Calculated properties

La$_3$Co$_2$NiSn$_3$ [P$\bar{6}$2m] by PBEsol → cell volume (9 atoms) 188.5 Å³, volume per atom 20.94 Å³
Pb$_2$Sb$_2$O$_7$ [C2/m] by LDA → cell volume 391.7 Å³, number of formula units Z 2